Computed values

r2SCAN+U predicts that the triclinic YMnW2O8 (0 1 0) surface (P-1, no. 2) has a ΔE_H* (anion site) of 0.14 eV.
r2SCAN+U gives the triclinic Na15W4O20 (0 1 -2) surface (P-1, no. 2) (on: anion) a ΔE_H* (anion site) of -2.61 eV.